| Compound | Space group | System | Functional | Remark | Result |
|---|---|---|---|---|---|
| NaAu(IO3)4 | P1 | electrons | HSE06+SOC | - | thermopower S with 1e+18 carriers/cm³ at 600 K -754 μV/K; thermopower S with 1e+19 carriers/cm³ at 600 K -555 μV/K; thermopower S with 1e+20 carriers/cm³ at 600 K -356 μV/K; thermopower S with 1e+21 carriers/cm³ at 600 K -152 μV/K |
| monoclinic USb₂O₆ | C2/m | n-type conduction | HSE06+SOC | The electrons are so heavy that they may hop rather than move in bands, which the calculation assumes | thermopower S with 1e+18 carriers/cm³ at 600 K -849 μV/K; thermopower S with 1e+19 carriers/cm³ at 600 K -650 μV/K; thermopower S with 1e+20 carriers/cm³ at 600 K -452 μV/K; thermopower S with 1e+21 carriers/cm³ at 600 K -250 μV/K |
| monoclinic SrVO₂(PO₄) | P2₁/c | free holes | r2SCAN+SOC | - | thermopower S with 1e+18 carriers/cm³ at 600 K 758 μV/K; thermopower S with 1e+19 carriers/cm³ at 600 K 560 μV/K; thermopower S with 1e+20 carriers/cm³ at 600 K 362 μV/K; thermopower S with 1e+21 carriers/cm³ at 600 K 171 μV/K |
| SNAS (Sr₃Al₃NbSi₂O₁₄) | - | free holes | r2SCAN+SOC | - | thermopower S with 1e+18 carriers/cm³ at 600 K 788 μV/K; thermopower S with 1e+19 carriers/cm³ at 600 K 590 μV/K; thermopower S with 1e+20 carriers/cm³ at 600 K 391 μV/K; thermopower S with 1e+21 carriers/cm³ at 600 K 189 μV/K |
| Sr5OS4 | I4 | holes | r2SCAN+SOC | - | thermopower S with 1e+18 carriers/cm³ at 600 K 684 μV/K; thermopower S with 1e+19 carriers/cm³ at 600 K 487 μV/K; thermopower S with 1e+20 carriers/cm³ at 600 K 296 μV/K; thermopower S with 1e+21 carriers/cm³ at 600 K 140 μV/K |
| 51R-SiC | - | n-type conduction | r2SCAN+SOC | - | thermopower S with 1e+18 carriers/cm³ at 600 K -524 μV/K; thermopower S with 1e+19 carriers/cm³ at 600 K -326 μV/K; thermopower S with 1e+20 carriers/cm³ at 600 K -136 μV/K; thermopower S with 1e+21 carriers/cm³ at 600 K -76 μV/K |
| AuSeO3 | P-1 | electrons | r2SCAN+SOC | The undoped crystal's own electrons and holes change the coefficient by 10 μV/K or more up to 10¹⁸ per cm³ at 900 K, and the second set's often at heavier doping and lower temperature too. Those values hang on the gap, and on giving electrons and holes the same relaxation time. r2SCAN usually makes a gap too narrow. HSE06 gives these bands a gap of 2.17 eV | thermopower S with 1e+18 carriers/cm³ at 600 K -762 μV/K; thermopower S with 1e+19 carriers/cm³ at 600 K -564 μV/K; thermopower S with 1e+20 carriers/cm³ at 600 K -366 μV/K; thermopower S with 1e+21 carriers/cm³ at 600 K -175 μV/K |
| orthorhombic Cu₂CdSnSe₂S₂ | Fmm2 | n-type conduction | r2SCAN+SOC | The undoped crystal's own electrons and holes change the coefficient by 10 μV/K or more up to 10¹⁸ per cm³ at 600 K and up to 10¹⁹ at 900 K, and the second set's often at heavier doping and lower temperature too. Those values hang on the gap, and on giving electrons and holes the same relaxation time. r2SCAN usually makes a gap too narrow. HSE06 gives these bands a gap of 0.82 eV | thermopower S with 1e+18 carriers/cm³ at 600 K -130 μV/K; thermopower S with 1e+19 carriers/cm³ at 600 K -123 μV/K; thermopower S with 1e+20 carriers/cm³ at 600 K -61 μV/K |
| Péligot's salt (KCrO₃Cl) | - | n-type conduction | HSE06+SOC | The electrons are so heavy that they may hop rather than move in bands, which the calculation assumes | thermopower S with 1e+18 carriers/cm³ at 600 K -820 μV/K; thermopower S with 1e+19 carriers/cm³ at 600 K -622 μV/K; thermopower S with 1e+20 carriers/cm³ at 600 K -424 μV/K; thermopower S with 1e+21 carriers/cm³ at 600 K -228 μV/K |
| tetragonal Zn₃BeTe₄ | I4̄2m | n-type conduction | r2SCAN+SOC | - | thermopower S with 1e+18 carriers/cm³ at 600 K -600 μV/K; thermopower S with 1e+19 carriers/cm³ at 600 K -405 μV/K; thermopower S with 1e+20 carriers/cm³ at 600 K -231 μV/K; thermopower S with 1e+21 carriers/cm³ at 600 K -105 μV/K |
| hexagonal Pd₂Ge | P6̄2m | n-type conduction | r2SCAN+SOC | The undoped crystal's own electrons and holes change the coefficient by 10 μV/K or more up to 10²¹ per cm³ at 300 K, up to 10²¹ at 600 K and up to 10²¹ at 900 K, and the second set's often at heavier doping and lower temperature too. Those values, of which some even have their sign reversed, hang on the overlap, and on giving electrons and holes the same relaxation time. HSE06 gives these bands no gap | thermopower S with 1e+18 carriers/cm³ at 600 K 6 μV/K; thermopower S with 1e+19 carriers/cm³ at 600 K 6 μV/K; thermopower S with 1e+20 carriers/cm³ at 600 K 6 μV/K; thermopower S with 1e+21 carriers/cm³ at 600 K 6 μV/K |
| monoclinic AgZnAsS₃ | Cc | n-type conduction | HSE06+SOC | - | thermopower S with 1e+18 carriers/cm³ at 600 K -685 μV/K; thermopower S with 1e+19 carriers/cm³ at 600 K -488 μV/K; thermopower S with 1e+20 carriers/cm³ at 600 K -298 μV/K; thermopower S with 1e+21 carriers/cm³ at 600 K -133 μV/K |
| diopside-type CaMgGe₂O₆ | - | n-type conduction | HSE06+SOC | - | thermopower S with 1e+18 carriers/cm³ at 600 K -468 μV/K; thermopower S with 1e+19 carriers/cm³ at 600 K -273 μV/K; thermopower S with 1e+20 carriers/cm³ at 600 K -107 μV/K |
| Zr2Ru3Sb2 | R3m | electrons | r2SCAN+SOC | The undoped crystal's own electrons and holes change the coefficient by 10 μV/K or more up to 10¹⁹ per cm³ at 600 K and up to 10²⁰ at 900 K, and the second set's often at heavier doping and lower temperature too. Those values, of which some even have their sign reversed, hang on the gap, and on giving electrons and holes the same relaxation time. HSE06 gives these bands a gap of 1.15 eV | thermopower S with 1e+18 carriers/cm³ at 600 K -199 μV/K; thermopower S with 1e+19 carriers/cm³ at 600 K -652 μV/K; thermopower S with 1e+20 carriers/cm³ at 600 K -467 μV/K; thermopower S with 1e+21 carriers/cm³ at 600 K -270 μV/K |
| double perovskite LiSr₂ReO₆ | I4/m | free holes | HSE06+SOC | - | thermopower S with 1e+18 carriers/cm³ at 600 K 834 μV/K; thermopower S with 1e+19 carriers/cm³ at 600 K 636 μV/K; thermopower S with 1e+20 carriers/cm³ at 600 K 438 μV/K; thermopower S with 1e+21 carriers/cm³ at 600 K 240 μV/K |
| orthorhombic perovskite KNbO₃ | - | n-type conduction | HSE06+SOC | - | thermopower S with 1e+18 carriers/cm³ at 600 K -551 μV/K; thermopower S with 1e+19 carriers/cm³ at 600 K -356 μV/K; thermopower S with 1e+20 carriers/cm³ at 600 K -191 μV/K; thermopower S with 1e+21 carriers/cm³ at 600 K -107 μV/K |
| triclinic ZnTaO₃ | P1̄ | n-type conduction | HSE06+SOC | - | thermopower S with 1e+18 carriers/cm³ at 600 K -604 μV/K; thermopower S with 1e+19 carriers/cm³ at 600 K -407 μV/K; thermopower S with 1e+20 carriers/cm³ at 600 K -222 μV/K; thermopower S with 1e+21 carriers/cm³ at 600 K -84 μV/K |
| monoclinic GeAsP | P2₁ | n-type conduction | r2SCAN+SOC | The undoped crystal's own electrons and holes change the coefficient by 10 μV/K or more up to 10¹⁸ per cm³ at 900 K, and the second set's often at heavier doping and lower temperature too. Those values hang on the gap, and on giving electrons and holes the same relaxation time. r2SCAN usually makes a gap too narrow. HSE06 gives these bands a gap of 1.42 eV | thermopower S with 1e+18 carriers/cm³ at 600 K -543 μV/K; thermopower S with 1e+19 carriers/cm³ at 600 K -346 μV/K; thermopower S with 1e+20 carriers/cm³ at 600 K -166 μV/K; thermopower S with 1e+21 carriers/cm³ at 600 K -66 μV/K |
| tetragonal GaTiSbO₆ | P4₂nm | n-type conduction | r2SCAN+SOC | - | thermopower S with 1e+18 carriers/cm³ at 600 K -621 μV/K; thermopower S with 1e+19 carriers/cm³ at 600 K -424 μV/K; thermopower S with 1e+20 carriers/cm³ at 600 K -234 μV/K; thermopower S with 1e+21 carriers/cm³ at 600 K -94 μV/K |
| low-pressure Mg₃BN₃ | - | free holes | HSE06+SOC | - | thermopower S with 1e+18 carriers/cm³ at 600 K 778 μV/K; thermopower S with 1e+19 carriers/cm³ at 600 K 580 μV/K; thermopower S with 1e+20 carriers/cm³ at 600 K 382 μV/K; thermopower S with 1e+21 carriers/cm³ at 600 K 185 μV/K |
| tetragonal TaON | I4₁md | n-type conduction | HSE06+SOC | - | thermopower S with 1e+18 carriers/cm³ at 600 K -508 μV/K; thermopower S with 1e+19 carriers/cm³ at 600 K -312 μV/K; thermopower S with 1e+20 carriers/cm³ at 600 K -134 μV/K |
| monoclinic CsAuCl₄ | C2/c | free holes | r2SCAN+SOC | - | thermopower S with 1e+18 carriers/cm³ at 600 K 778 μV/K; thermopower S with 1e+19 carriers/cm³ at 600 K 580 μV/K; thermopower S with 1e+20 carriers/cm³ at 600 K 382 μV/K; thermopower S with 1e+21 carriers/cm³ at 600 K 184 μV/K |
| hexagonal Rb₃As | P6₃/mmc | free holes | HSE06+SOC | - | thermopower S with 1e+18 carriers/cm³ at 600 K -259 μV/K; thermopower S with 1e+19 carriers/cm³ at 600 K 134 μV/K; thermopower S with 1e+20 carriers/cm³ at 600 K 375 μV/K; thermopower S with 1e+21 carriers/cm³ at 600 K 188 μV/K |
| cotunnite-type CaH2 | Pnma | holes | HSE06+SOC | - | thermopower S with 1e+18 carriers/cm³ at 600 K 719 μV/K; thermopower S with 1e+19 carriers/cm³ at 600 K 521 μV/K; thermopower S with 1e+20 carriers/cm³ at 600 K 325 μV/K; thermopower S with 1e+21 carriers/cm³ at 600 K 143 μV/K |
| tetragonal La₂GeWO₈ | I4̄ | n-type conduction | HSE06+SOC | - | thermopower S with 1e+18 carriers/cm³ at 600 K -722 μV/K; thermopower S with 1e+19 carriers/cm³ at 600 K -524 μV/K; thermopower S with 1e+20 carriers/cm³ at 600 K -326 μV/K; thermopower S with 1e+21 carriers/cm³ at 600 K -133 μV/K |
| orthorhombic BaNb₂O₆ | Pbam | n-type conduction | HSE06+SOC | - | thermopower S with 1e+18 carriers/cm³ at 600 K -680 μV/K; thermopower S with 1e+19 carriers/cm³ at 600 K -482 μV/K; thermopower S with 1e+20 carriers/cm³ at 600 K -290 μV/K; thermopower S with 1e+21 carriers/cm³ at 600 K -134 μV/K |
| ZnAlAsS | R3m | holes | r2SCAN+SOC | - | thermopower S with 1e+18 carriers/cm³ at 600 K 560 μV/K; thermopower S with 1e+19 carriers/cm³ at 600 K 366 μV/K; thermopower S with 1e+20 carriers/cm³ at 600 K 198 μV/K; thermopower S with 1e+21 carriers/cm³ at 600 K 81 μV/K |
| tetragonal ZnBeS₂ | I4̄2d | free holes | r2SCAN+SOC | - | thermopower S with 1e+18 carriers/cm³ at 600 K 686 μV/K; thermopower S with 1e+19 carriers/cm³ at 600 K 489 μV/K; thermopower S with 1e+20 carriers/cm³ at 600 K 296 μV/K; thermopower S with 1e+21 carriers/cm³ at 600 K 127 μV/K |
| orthorhombic Ca₂CdP₂ | Cmc2₁ | free holes | r2SCAN+SOC | - | thermopower S with 1e+18 carriers/cm³ at 600 K 555 μV/K; thermopower S with 1e+19 carriers/cm³ at 600 K 360 μV/K; thermopower S with 1e+20 carriers/cm³ at 600 K 192 μV/K; thermopower S with 1e+21 carriers/cm³ at 600 K 97 μV/K |
| tetragonal AgCuHgSnS₄ | I4̄ | free holes | r2SCAN+SOC | The undoped crystal's own electrons and holes change the coefficient by 10 μV/K or more up to 10¹⁹ per cm³ at 300 K, up to 10²⁰ at 600 K and up to 10²⁰ at 900 K, and the second set's often at heavier doping and lower temperature too. Those values, of which some even have their sign reversed, hang on the gap, and on giving electrons and holes the same relaxation time. r2SCAN usually makes a gap too narrow. HSE06 gives these bands a gap of 0.72 eV | thermopower S with 1e+18 carriers/cm³ at 600 K -54 μV/K; thermopower S with 1e+19 carriers/cm³ at 600 K 18 μV/K; thermopower S with 1e+20 carriers/cm³ at 600 K 255 μV/K; thermopower S with 1e+21 carriers/cm³ at 600 K 130 μV/K |
| Zn2GeSiP4 | I-4 | electrons | HSE06+SOC | - | thermopower S with 1e+18 carriers/cm³ at 600 K -566 μV/K; thermopower S with 1e+19 carriers/cm³ at 600 K -370 μV/K; thermopower S with 1e+20 carriers/cm³ at 600 K -191 μV/K; thermopower S with 1e+21 carriers/cm³ at 600 K -85 μV/K |
| triclinic BaSrYNbO₆ | P1̄ | n-type conduction | HSE06+SOC | - | thermopower S with 1e+18 carriers/cm³ at 600 K -710 μV/K; thermopower S with 1e+19 carriers/cm³ at 600 K -512 μV/K; thermopower S with 1e+20 carriers/cm³ at 600 K -317 μV/K; thermopower S with 1e+21 carriers/cm³ at 600 K -139 μV/K |